Simulation summary

Formula; Symmetry; Method; Result
TlNdP2S7; P21/c; the study of doping limits (r2SCAN+rVV10, against HSE06's band edges); "EC − EF at the n-type doping limit 1.32 eV; p-type doping limit relative to the valence band maximum 0.00 eV; larger of the n-type and p-type doping limits 1.32 eV"
Ba2BiInSe5; Cmc21; the study of doping limits (r2SCAN+rVV10, against HSE06's band edges); EC − EF at the n-type doping limit 0.04 eV
Mg2CdZn2Se5; Imm2; the study of doping limits (r2SCAN+rVV10, against HSE06's band edges); "EC − EF at the n-type doping limit -0.20 eV; p-type doping limit relative to the valence band maximum -0.12 eV; larger of the n-type and p-type doping limits -0.12 eV"
silver gallium selenide (AgGaSe2); P-4m2; the study of doping limits (r2SCAN, against HSE06's band edges); "EC − EF at the n-type doping limit 0.09 eV; p-type doping limit relative to the valence band maximum -0.31 eV"
MgGa2Te4; I-4; the study of doping limits (r2SCAN+rVV10, against HSE06's band edges); "EC − EF at the n-type doping limit 0.67 eV; p-type doping limit relative to the valence band maximum 0.70 eV; doping limit (lesser of n-type and p-type) 0.67 eV"
Cu2InGaTe4; I-4; the study of doping limits (r2SCAN, against HSE06's band edges); "EC − EF at the n-type doping limit 0.42 eV; p-type doping limit relative to the valence band maximum -0.30 eV"
Cu2HgGeTeSe3; Cm; the study of doping limits (r2SCAN+rVV10, against HSE06's band edges); "EC − EF at the n-type doping limit -0.05 eV; p-type doping limit relative to the valence band maximum -0.06 eV"
zirconium nitride fluoride (ZrNF); P21/m; the study of doping limits (r2SCAN, against HSE06's band edges); "EC − EF at the n-type doping limit 0.27 eV; p-type doping limit relative to the valence band maximum 1.12 eV"